Simulation summary

Q: What does r²SCAN give for the (0001) surface of Ca2PdAuAs2 [P-6m2] (ending in half a plane of Ca over AuAs)?
A: The E_vac − E_F is 1.84 eV.

Task: estimate the vdW-DF2 result for RbBiTe2 [R-3m].
Answer: lowest optical phonon frequency at Γ (imaginary shown as negative) 44.19 1/cm

Task: estimate the r²SCAN result for a substitutional Pb impurity at the Ge site (PbGe) in Cu2Sb-type manganese aluminum germanide [P4/nmm] (1 in 8).
Answer: density of states N(E) averaged over approximately E_F ± 0.4 eV 0.384 states/eV per atom, degree of spin polarisation around E_F 20.54 %, net μ_spin per cell 19.48 μ_B and maximum site-projected spin moment 2.849 μ_B

Task: estimate the r²SCAN result for LuMn4Al8 [I4/mmm].
Answer: bulk modulus B 98 GPa

Task: estimate the r²SCAN result for La8CoRuRh2 [P2/m].
Answer: computed E_g 0.00 eV

Q: What does r²SCAN give for Cs2LiH3 [Cmcm]?
A: The distance to the convex hull is 23 meV per atom, the cohesion energy is 1.97 eV/atom and the crystallographic density D_x is 3.15 g cm⁻³.

Q: What does r2SCAN+rVV10 give for LiAgHfTe3 [P2_1/m]?
A: The first-neighbor distance r(Ag–Te) is 2.70 Å, the first-neighbor distance r(Hf–Te) is 2.86 Å and the first-neighbor distance r(Li–Te) is 2.96 Å.

Task: estimate the r2SCAN+rVV10 result for MgIn2SiO6 [R-3].
Answer: mean atomic volume 10.1 Å³ per atom

Q: What does r²SCAN give for HfZr2 [P-62m]?
A: The unscreened free-electron (Drude) plasma energy is 3.74 eV, the lowest plasmon energy is 9.69 eV, the plasmonic quality factor −ε_1/ε_2 at 633 nm is 0.05, the solar absorptivity of the opaque material is 39 %, the luminous transmittance T_lum for a 10 nm thin film is 15 % and the hyperbolic bandwidth is 0.00 eV.

Task: estimate the HSE06+SOC result for Si0.28125Ge0.71875/Si0.15625Ge0.84375 on Si0.25Ge0.75(001).
Answer: conduction band discontinuity ΔE_c (positive if higher in Si0.15625Ge0.84375) 0.100 eV, valence band discontinuity ΔE_v (positive if higher in Si0.28125Ge0.71875) -0.118 eV, computed energy gap of Si0.28125Ge0.71875 0.917 eV and computed energy gap of Si0.15625Ge0.84375 0.899 eV

Task: estimate the r²SCAN result for Y2AgGe2 [P4/mbm].
Answer: V_zz at the Y nucleus 4.04 ×10²¹ V/m², yttrium electric field gradient (EFG) asymmetry parameter 0.88, V_zz at the Ag nucleus -0.18 ×10²¹ V/m², silver electric field gradient (EFG) asymmetry parameter 0.00, V_zz at the Ge nucleus -12.1 ×10²¹ V/m² and germanium electric field gradient (EFG) asymmetry parameter 0.12

Task: estimate the r²SCAN result for cuspidine-type Nd4Ga2O9.
Answer: valence-band hole effective mass at an angle of 5° to a 3.9 m₀, valence-band hole effective mass at an angle of 5° to the reciprocal axis c* 8.7 m₀ and effective mass of holes in the b direction 12 m₀

Q: What does r2SCAN+rVV10 give for hafnium molybdate [P-3m1]?
A: The exfoliation energy normalised by in-plane area is 30.0 meV/Å^2, the energy cost per atom of exfoliating a layer is 82 meV per atom and the monolayer ionization potential is 9.18 eV.

Task: estimate the r²SCAN result for CaZnPb [P6_3/mmc].
Answer: ρλ along the worst axis 361 ×10⁻¹⁶ Ω m²

Q: What does r²SCAN give for the La 3d core level of La3TiSb5 [P6_3/mcm] (reference: fcc lanthanum, in space group 225)?
A: The core-level shift (CLS) is 0.15 eV, the initial-state shift is -0.09 eV and the screening contribution to the core-level shift is 0.24 eV.

Task: estimate the GGA-PBEsol result for Rb2CaMgF6 [Fm-3m].
Answer: mean atomic volume 15.2 Å³ per atom

Experiment gives K2TiF6 (P-3m1) a refractive index of 1.475 (at 589 nm).
Q: What does r²SCAN give for potassium fluorotitanate [P-3m1]?
A: The high-frequency relative permittivity is 2.24, the phonon contribution to the static permittivity is 5.55, the refraction index is 1.50, the double refraction is 0.017, the below-bandgap Fresnel reflectance is 0.040 and the α_el is 9.06 Å³ per formula unit.

Q: What does HSE give for CsYbGaS3 [Cmcm]?
A: The computed smallest direct gap is 0.76 eV.

Task: estimate the r2SCAN+rVV10 result for C12H21NO [P-1].
Answer: conduction-band effective mass 3.60 m₀

Task: estimate the HSE result for TlYSe2 [R-3m].
Answer: computed E_g 1.75 eV

Q: What does HSE give for RbAmW2O8 [C2/c]?
A: The computed E_g is 3.47 eV.

Q: What does r²SCAN give for alpha-zirconium(IV) sulfate (at 300 K)?
A: The median speed of heat-carrying phonons is 2.1 km/s.

Q: What does WC give for a (001)-oriented surface of WPt2 [Cmcm] (11.3 Å film)?
A: The density of states N(E) averaged over approximately E_F ± 0.2 eV is 0.537 states/eV per atom.

Q: What does r²SCAN give for La6VN [Cmcm]?
A: The crystallographic density D_x is 5.90 g cm⁻³, the cohesion energy is 4.48 eV/atom and the density of states at the Fermi energy is 0.83 per eV per atom.

Task: estimate the r²SCAN result for Pd2AuZn6 [P-62m].
Answer: absorptive part of the interband relative permittivity at 3 eV 12 and absorptive part of the interband relative permittivity at 5 eV 5.1

Task: estimate the r²SCAN result for Ru2GeAs [Pmc2_1].
Answer: DOS at the Fermi level 0.36 per eV per atom

Task: estimate the r²SCAN result for YPd2Sn [P6_3/mmc].
Answer: C_abs/V of a small sphere in water (400–700 nm) 24 μm²/μm³ and C_abs/V of a small sphere in water (700–1350 nm) 6.0 μm²/μm³

Q: What does r2SCAN+SOC give for electrons in K2Zn(H2P2O7)2·2H2O [P-1]?
A: The absolute Seebeck coefficient S(T = 300 K) at doping level N = 1e+18 cm⁻³ is -409 μV K⁻¹, the absolute Seebeck coefficient S(T = 300 K) at doping level N = 1e+19 cm⁻³ is -218 μV K⁻¹ and the absolute Seebeck coefficient S(T = 300 K) at doping level N = 1e+20 cm⁻³ is -71 μV K⁻¹.

Task: estimate the HSE result for Cs2SrVCl6 [Fm-3m].
Answer: computed smallest direct gap 4.31 eV

Task: estimate the r²SCAN result for Rh2MoIn [P4/mmm].
Answer: V_zz at the In nucleus -5.29 ×10²¹ V/m², indium electric field gradient (EFG) asymmetry parameter 0.00, In quadrupolar coupling constant C_Q (absolute value) 98.7 MHz and highest-frequency In NQR line 16.5 MHz

Task: estimate the r²SCAN result for NiIrGe2 [P2_1/c] (2 + 2 superlattice).
Answer: mean Ni–neighbor distance (10 nearest neighbors) 2.617 Å and mean Ir–neighbor distance (10 nearest neighbors) 2.682 Å

Q: What does r2SCAN+rVV10 give for K2NaIrBr6 [R-3]?
A: The E(VB) − E(VB−1) is 0.06 eV.